First-principles data

Within r2SCAN, GaRh3Y4 [Pmm2] is found to have an elastic constant (C44) of 41.8 GPa, an elastic constant (C55) of 27.0 GPa and an elastic constant (C66) of 40.5 GPa. Within r2SCAN, Cu2RuY8 [C2/m] is found to have an elastic constant (C11) of 84.3 GPa, an elastic constant (C12) of 37.9 GPa, an elastic constant (C13) of 49.3 GPa, an elastic constant (C22) of 91.2 GPa, an elastic constant (C23) of 38.1 GPa and an elastic constant (C33) of 92.6 GPa. Within r2SCAN, TaIrIn7O8 [F-43m] is found to have an elastic constant (C11) of 207 GPa, an elastic constant (C12) of 66.0 GPa and an elastic constant (C44) of 35.6 GPa. Sn3In2ZnAu4 [P3m1] was studied in r2SCAN, where its elastic constant (C11) equals 102 GPa, its elastic constant (C12) equals 74.2 GPa, its elastic constant (C13) equals 57.4 GPa and its elastic constant (C33) equals 142 GPa. Within r2SCAN+rVV10, C6H4N2O4 [P21/c] is found to have an elastic constant (C46) of -3.1 GPa. Within r2SCAN, Cu4Tl3NaTe2O12 [C2/m] is found to have an elastic constant (C46) of -5.4 GPa. Within r2SCAN+rVV10, La4AsTe3 [Cmmm] is found to have an elastic constant (C44) of 18.1 GPa, an elastic constant (C55) of 69.5 GPa and an elastic constant (C66) of 18.0 GPa. Within r2SCAN, WMn2Si [Fm-3m] is found to have an elastic constant (C11) of 511 GPa, an elastic constant (C12) of 194 GPa and an elastic constant (C44) of 158 GPa. AuNaGe [Imm2] was studied in r2SCAN, where its elastic constant (C11) equals 110 GPa, its elastic constant (C12) equals 32.1 GPa, its elastic constant (C13) equals 65.4 GPa, its elastic constant (C22) equals 78.5 GPa, its elastic constant (C23) equals 39.5 GPa and its elastic constant (C33) equals 104 GPa. Within r2SCAN, SrF3 [P21/m] is found to have an elastic constant (C44) of 40.1 GPa, an elastic constant (C55) of 10.5 GPa, an elastic constant (C66) of 27.3 GPa, an elastic constant (C15) of -2.2 GPa, an elastic constant (C25) of -9.0 GPa and an elastic constant (C35) of 7.9 GPa. Within r2SCAN+rVV10, Bi3LaTe6 [P21/m] is found to have an elastic constant (C44) of 10.4 GPa, an elastic constant (C55) of 7.7 GPa, an elastic constant (C66) of 20.8 GPa, an elastic constant (C15) of 1.5 GPa, an elastic constant (C25) of 4.2 GPa and an elastic constant (C35) of -0.1 GPa. Fe6TiSi5 [Immm] was studied in r2SCAN, where its elastic constant (C11) equals 493 GPa, its elastic constant (C12) equals 150 GPa, its elastic constant (C13) equals 167 GPa, its elastic constant (C22) equals 516 GPa, its elastic constant (C23) equals 146 GPa and its elastic constant (C33) equals 485 GPa. Within r2SCAN, GaCo4Mn2Si [R-3m] is found to have an elastic constant (C11) of 406 GPa, an elastic constant (C12) of 139 GPa, an elastic constant (C13) of 108 GPa, an elastic constant (C33) of 437 GPa, an elastic constant (C44) of 104 GPa and an elastic constant (C14) of -43.6 GPa. Within r2SCAN, Ga2Rh3Fe [P-3m1] is found to have an elastic constant (C11) of 323 GPa, an elastic constant (C12) of 185 GPa, an elastic constant (C13) of 140 GPa, an elastic constant (C33) of 361 GPa, an elastic constant (C44) of 72.3 GPa and an elastic constant (C14) of -31.9 GPa. Pt2Rh2La3Ge4 [Immm] was studied in r2SCAN, where its elastic constant (C11) equals 143 GPa, its elastic constant (C12) equals 89.3 GPa, its elastic constant (C13) equals 85.8 GPa, its elastic constant (C22) equals 199 GPa, its elastic constant (C23) equals 106 GPa and its elastic constant (C33) equals 193 GPa. PtMgLa [P-62m] was studied in r2SCAN, where its elastic constant (C11) equals 99.4 GPa, its elastic constant (C12) equals 54.7 GPa, its elastic constant (C13) equals 66.3 GPa, its elastic constant (C33) equals 111 GPa and its elastic constant (C44) equals 32.8 GPa. Ga3Zn7 [C2/m] was studied in r2SCAN, where its elastic constant (C44) equals 32.0 GPa, its elastic constant (C55) equals 50.2 GPa, its elastic constant (C66) equals 6.7 GPa, its elastic constant (C15) equals -13.2 GPa, its elastic constant (C25) equals 6.1 GPa and its elastic constant (C35) equals -10.9 GPa. Within r2SCAN, K2Ag(CO3)2 [C2/m] is found to have an elastic constant (C44) of 16.6 GPa, an elastic constant (C55) of 13.0 GPa, an elastic constant (C66) of 5.7 GPa, an elastic constant (C15) of 3.6 GPa, an elastic constant (C25) of 2.5 GPa and an elastic constant (C35) of 3.3 GPa. Within r2SCAN+U, ZrFeF6 [P-1] is found to have an elastic constant (C24) of -15.4 GPa, an elastic constant (C25) of 5.5 GPa, an elastic constant (C26) of 2.5 GPa, an elastic constant (C34) of 1.0 GPa, an elastic constant (C35) of 2.1 GPa and an elastic constant (C36) of 1.4 GPa. MnFeSi [P3m1] was studied in r2SCAN, where its elastic constant (C11) equals 410 GPa, its elastic constant (C12) equals 108 GPa, its elastic constant (C13) equals 45.3 GPa, its elastic constant (C33) equals 391 GPa, its elastic constant (C44) equals 131 GPa and its elastic constant (C14) equals -24.6 GPa. Within r2SCAN, Co3NiAs4 [Pm] is found to have an elastic constant (C46) of -0.6 GPa. Within r2SCAN, RuMgY2 [P4/mmm] is found to have an elastic constant (C11) of 141 GPa, an elastic constant (C12) of 28.2 GPa, an elastic constant (C13) of 42.0 GPa, an elastic constant (C33) of 57.3 GPa, an elastic constant (C44) of 35.2 GPa and an elastic constant (C66) of 15.3 GPa. Ag2SiF6 [C2/m] was studied in r2SCAN, where its elastic constant (C44) equals 5.3 GPa, its elastic constant (C55) equals 4.3 GPa, its elastic constant (C66) equals 3.5 GPa, its elastic constant (C15) equals -2.6 GPa, its elastic constant (C25) equals -5.4 GPa and its elastic constant (C35) equals -1.1 GPa. Ca3Sr2As4 [P21/c] was studied in r2SCAN+rVV10, where its elastic constant (C44) equals 35.1 GPa, its elastic constant (C55) equals 31.9 GPa, its elastic constant (C66) equals 32.4 GPa, its elastic constant (C15) equals 5.2 GPa, its elastic constant (C25) equals -0.3 GPa and its elastic constant (C35) equals 1.4 GPa.